First-principles data

formula & space group & theory & remark & net magnetic moment [μB/formula unit] \\
\hline
V$_2$BeP & #31 & r²SCAN & - & 0.00 \\
Th$_2$BI$_2$ & #166 & r2SCAN+rVV10 & - & 0.00 \\
TiMo$_2$CN$_2$ & #156 & r²SCAN & another spin order may be lower & 0.52 \\
HfV$_6$Te$_8$ & #164 & r2SCAN+rVV10 & - & 0.00 \\
CsMn$_2$V$_2$O$_7$Cl & #28 & r2SCAN+U & - & 0.00 \\
GdCu$_2$InO$_4$ & #164 & r²SCAN & - & 0.00 \\
PtSbTe & #198 & r²SCAN & - & 0.00 \\
Mg$_2$Mn$_2$S$_3$Se & #12 & revPBE0 & - & 0.00 \\
vanadium(III) oxide (V$_2$O$_3$) & #60 & r2SCAN+U & the magnetic order is undecided & 4.0 \\
Gd$_3$MnI$_3$ & #11 & r2SCAN+rVV10 & - & 0.00 \\
LiPt$_3$ & #221 & r²SCAN & - & 0.00 \\
Pr$_2$CdSn$_4$ & #62 & r²SCAN & 4f moments left out & 0.00 \\
BiMg$_2$FeO$_6$ & #146 & r²SCAN & - & 0.00 \\
Sm$_2$Pt$_3$Ga$_5$ & #72 & r²SCAN & 4f moments left out & 0.00 \\
Pt$_{13}$Cu$_2$Zn$_5$ & #10 & r²SCAN & - & 0.00 \\
Ba$_5$Sc$_2$NbO$_9$Br$_2$ & #99 & r2SCAN+rVV10 & - & 0.00 \\